| crystal | space group | theory | constant-volume heat capacity (Cv, 50 K) [J/(mol K)] | constant-volume heat capacity (Cv, 100 K) [J/(mol K)] | constant-volume heat capacity (Cv, 200 K) [J/(mol K)] | constant-volume heat capacity (Cv, 298 K) [J/(mol K)] | constant-volume heat capacity (Cv, 600 K) [J/(mol K)] | constant-volume heat capacity (Cv, 1000 K) [J/(mol K)] |
|---|---|---|---|---|---|---|---|---|
| hexagonal ordered K2NaSb0.5As0.5 | P-6m2 | r2SCAN+rVV10 | 50.4 | 81.2 | 94.4 | 97.2 | 99.2 | 99.6 |
| triplite LiCu(SO4)F | - | DFT-r2SCAN | 25.6 | 64.0 | 112.8 | 139.2 | 176.0 | 189.6 |